First-principles data

[a learned potential, quasi-harmonic to first order, on a structure that the potential relaxed and DFT didn't] LiErPdSn (F-43m, #216): thermal expansion along c at 300 K by a learned potential = 13.2 10⁻⁶/K